Calculated properties

compound, symmetry, system, theory, remark, result
Cu2O, Pn-3m, O vacancy, HSE, -, magnetic moment (q = 0) 0 Bohr magnetons
GaN, -, vacant gallium site adjacent to sulfur on the nitrogen site (Va_Ga–S_N), HSE, S_N–v_Ga can rearrange into a lower defect, magnetic moment (q = 0) 2 Bohr magnetons; magnetic moment (q = -1) 1 Bohr magnetons; magnetic moment (q = -2) 0 Bohr magnetons
ZnO, -, sulfur on the oxygen site adjacent to chlorine on the oxygen site (S_O–Cl_O), HSE, -, magnetic moment (q = +1) 0 Bohr magnetons
Ge, -, interstitial hydrogen adjacent to substitutional silicon (H_i–Si_Ge), HSE, -, magnetic moment (q = +1) 0 Bohr magnetons; magnetic moment (q = -1) 0 Bohr magnetons